First-principles data

H3RuZr in Cmcm, No. 63 / r²SCAN+rVV10 / shear modulus 72 GPa / E 188 GPa
ScVO3 in R-3 / r²SCAN+U / Weiss constant θ 55 K
rocksalt MgSe, Te-on-Mg substitution, site fraction 1/27 / HSE06 hybrid DFT / calculated largest gap near EF 1.393 eV / calculated ε(lowest unoccupied) − ε(highest occupied) 1.393 eV; vs lab value: undoped MgSe (zincblende, F-43m): band gap = 4.0 eV
Ca6Rh5O15 in R32 / r2SCAN meta-GGA / T_ord (mean field) 240 K / Weiss constant θ 152 K
ferroelectric orthorhombic HfO2, pair made of a Si-on-Hf substitution and a Ta-on-Hf substitution / HSE06 hybrid DFT (remark: the host may rearrange around Si_Hf–Ta_Hf(+3)) / (3+/2+) triple donor level above the valence band 0.35 eV / (3+/2+) triple donor level below the conduction band 5.73 eV
Nb3TeCl7 in P-3m1, holes / HSE06+SOC (remark: The holes are so heavy that they may hop rather than move in bands, which the calculation assumes) / S (600 K, doping 1e+18 cm⁻³) 740 μV K⁻¹ / S (600 K, doping 1e+19 cm⁻³) 542 μV K⁻¹ / S (600 K, doping 1e+20 cm⁻³) 343 μV K⁻¹ / S (600 K, doping 1e+21 cm⁻³) 144 μV K⁻¹
AgCdInS3 in Cm, No. 8, H interstitial defect / r²SCAN+rVV10 with HSE06 band edges / (+/0) donor level above the valence band 1.23 eV / (+/0) donor level below the conduction band 0.02 eV
C4H10Co2Cs2O12P4 in P2_1/c, No. 14 / r²SCAN+rVV10 / distance between the nearest hydrogen and carbon atoms 1.09 Å / distance between the nearest hydrogen and oxygen atoms 1.09 Å / distance between the nearest phosphorus and oxygen atoms 1.53 Å / distance between the nearest cobalt and oxygen atoms 1.93 Å / distance between the nearest cesium and oxygen atoms 2.99 Å
Pt4Sb4Zr3 in I-42m, No. 121, conduction electrons / HSE06+SOC / S (900 K, doping 1e+18 cm⁻³) -683 μV K⁻¹ / S (900 K, doping 1e+19 cm⁻³) -489 μV K⁻¹ / S (900 K, doping 1e+20 cm⁻³) -301 μV K⁻¹ / S (900 K, doping 1e+21 cm⁻³) -145 μV K⁻¹
Mn2O24P6SnTi3 in R3, No. 146 / r²SCAN+U / splitting between the top valence band and the next same-spin band 2.36 eV / separation of the valence-band edges of the two spin channels 0.12 eV
AuSb3Zr2 in P-4m2, No. 115, Sb-121 Moessbauer spectrometry / r2SCAN meta-GGA / average Mössbauer isomer shift (IS) referenced to InSb 0.51 mm/s
GeSb3Zn4 in Pm-3m, No. 221 / GAM / atomic volume 24 Å³/atom
AgAu2Zn4 in P2_1/m, No. 11 / r2SCAN meta-GGA / principal EFG component Vzz at the Ag site 5.59 ×10²¹ V/m² / EFG asymmetry parameter η at the Ag site 0.63
NpO6Rb2Zr in Fm-3m, No. 225 / HSE06 hybrid DFT / calculated electronic band gap 3.6 eV
Cl8Cu2TeTl in P-1, No. 2 / r²SCAN+rVV10 / magnitude of ms(Cu) with SOC 0.33 μB / total spin magnetization with SOC 1.00 μB per formula unit
Al7P4Sb3 in R3m, No. 160 / PET-OMAD-S (machine-learned potential) / lowest optical-branch frequency at the BZ center (negative for an imaginary mode) 33.96 1/cm / average lattice thermal conductivity at room temperature 17.58 W/(m·K) / κph(300 K) perpendicular to the c axis 21.09 W/(m·K) / κL along the c axis at room temperature 10.55 W/(m·K) / average lattice thermal conductivity of the isotopically pure crystal at room temperature 17.72 W/(m·K)
Bi12O20Si in I23, No. 197 / r2SCAN meta-GGA / electron band mass 0.82 m₀; vs lab value: electron mass = 14 m_e (photocarrier kinetic response)
CoGaLa2O6 in R-3, No. 148 / r²SCAN+U / phonon cut-off frequency ν_max 732 1/cm / average phonon frequency ⟨ω⟩ 330 1/cm / Debye temp. (from avg. phonon frequency) 633 K / largest gap in the phonon spectrum 36 1/cm / phonon zero-point energy EZP 61.4 meV per atom / constant-volume specific heat capacity at 298 K 0.393 kJ/(kg K)
HfTiS4 in P2/m, holes / r²SCAN+SOC (remark: The undoped crystal's own electrons and holes change the coefficient by 10 μV/K or more up to 10¹⁹ per cm³ at 600 K and up to 10¹⁹ at 900 K, and the second set's often at heavier doping and lower temperature too. Those values hang on the gap, and on giving electrons and holes the same relaxation time. r2SCAN usually makes a gap too narrow. HSE06 gives these bands a gap of 1.08 eV) / maximum power factor per unit relaxation time (PF/τ) at room temperature 15 ×10¹⁰ W/(m K² s) / maximum power factor per unit relaxation time (PF/τ) at 600 K 38 ×10¹⁰ W/(m K² s) / maximum power factor per unit relaxation time (PF/τ) at 900 K 67 ×10¹⁰ W/(m K² s)
Cl6CsHg2Rb in C2/c, No. 15 / r²SCAN+rVV10 / 3p-projected electron count per Cl site in the occupied bands 5.6 / centre of gravity of the occupied Cl 3p states with respect to the top of the valence band -1.15 eV
BiGaO3(152) in Cmcm, No. 63 / r2SCAN meta-GGA / specific surface energy 0.5 J/m²
Ge2LaRu2 in I4/mmm, No. 139 / r2SCAN meta-GGA / elastic compliance sum S11 + S12 at 0 K 3.89 1/TPa / S13 at 0 K -1.76 1/TPa / S33 at 0 K 7.62 1/TPa
CuNb5Sn3 in P6_3/mcm, No. 193 / r2SCAN meta-GGA / ΔHf -0.2 eV atom⁻¹
Cs6Ge6MgSi2 in Fmm2, No. 42 / HSE06 hybrid DFT / calculated minimum direct band gap 1.87 eV / calculated band gap with SOC 1.87 eV / crystal density 3.84 g/cm^3 / decomposition energy ΔEd (compound minus competing phases) 12 meV per atom